Calculated properties

PBEsol with the coupling to phonons gives Pb2Rh (space group I4/mmm, No. 139) a Sommerfeld coefficient γ of 17.25 mJ/(mol K²).